Simulation summary

compound; symmetry; functional; result
NaScSe2; P3m1; HSEsol; "unit cell volume (4 atoms) 99.37 Å³; volume per atom 24.84 Å³"
As7B3Ga3In; R3m; DFT (r2SCAN); "unit cell volume (hexagonal axes) 819.9 Å³; number of formula units Z 3"
Fe2Se4Tl2U; C2/m; DFT (r2SCAN); "conventional cell volume 460.4 Å³; number of atoms in the cell 18"
AlCsS2; C2/c; r2SCAN+SOC; "unit-cell volume (16 atoms) 500.9 Å³; volume per atom 31.31 Å³"
B2MnTa; Amm2; DFT-PBEsol; "unit cell volume 77.76 Å³; number of formula units Z 2"
CdGeS3Se3Sn4; P2/m; PET-OMat-S (machine-learned potential); unit cell volume (12 atoms) 300.1 Å³
NiPdSc2; Fm-3m; DFT-PBEsol; "unit-cell volume (16 atoms) 262.9 Å³; volume per atom 16.43 Å³"
AlIrMg2; P63/mmc; DFT (r2SCAN); "unit-cell volume 139.1 Å³; number of formula units Z 2"
Cu3ISe; P1; r2SCAN+rVV10; "volume of the unit cell 102.3 Å³; number of formula units Z 1"
Y2AlSi3; Imm2; optB88-vdW; unit-cell volume (12 atoms) 238.8 Å³
As2Mg3O8; Cmce; r2SCAN+U; "unit-cell volume 557.4 Å³; number of atoms in the cell 52"
Au2GaMn; Fm-3m; DFT-PBEsol; "unit cell volume 252.5 Å³; number of formula units Z 4"
LiMnO4Ti; Imma; DFT (r2SCAN); unit cell volume (28 atoms) 294.0 Å³
As2O8RaZr; C2/m; DFT (r2SCAN); "unit cell volume 398.9 Å³; number of atoms in the cell 24; volume per atom 16.62 Å³"
zinc blende BeSe; -; hybrid DFT (HSE06); cell volume V (Z = 4) 136.7 Å³
Al6As4Se4Zn; Pm; r2SCAN+rVV10; unit cell volume (Z = 1) 352.5 Å³
Th2Ni; I4/mcm; DFT-PBE; cell volume (12 atoms) 296.8 Å³
AlO3Ti; R3c; MACE-MPA-0 (machine-learned potential); "cell volume (hexagonal axes) 288.6 Å³; number of atoms in the cell 30; volume per atom 9.620 Å³"
AsBaCdF; P4/nmm; DFT-PBE; cell volume (8 atoms) 191.7 Å³
Y2Zn2Te; P-6m2; DFT (r2SCAN); "volume of the conventional unit cell 121.9 Å³; number of atoms in the cell 5; volume per atom 24.39 Å³"
Li2Ni6O7; Fm-3m; DFT (r2SCAN); "unit-cell volume 520.2 Å³; number of atoms in the cell 60; volume per atom 8.670 Å³"
rhombohedral perovskite AlBiO3; -; r2SCAN+D3(BJ)-ATM; volume of the unit cell (hexagonal axes, 30 atoms) 330.5 Å³
Ba3OPt; Cmcm; r2SCAN+rVV10; unit cell volume (Z = 4) 575.2 Å³
Ge3Si5; Amm2; PET-MAD-S 1.6 (machine-learned potential); "volume of the unit cell 337.2 Å³; number of formula units Z 2"
Ga2NP; P4/mmm; GAM; volume of the unit cell (Z = 1) 55.28 Å³
Ag4Cu; I4/mmm; r2SCAN+SOC; volume of the unit cell (10 atoms) 161.1 Å³
AgBSe2; I-42d; DFT (r2SCAN); cell volume (16 atoms) 305.9 Å³
Ba2O6PdZr; Fm-3m; DFT-PBEsol; "unit cell volume 540.8 Å³; number of formula units Z 4"
Al4La2SiSn3; Amm2; hybrid DFT (HSE06); unit-cell volume (20 atoms) 471.4 Å³
Al2GeMgP4; I-4; DFT (r2SCAN); "unit-cell volume 340.0 Å³; number of formula units Z 2"
AlB4Mo; Immm; BEEF-vdW; conventional cell volume (Z = 2) 103.6 Å³
ordered WS1.5Se0.5; Pmc21; PBE+D3(BJ); "unit cell volume 216.6 Å³; number of atoms in the cell 12"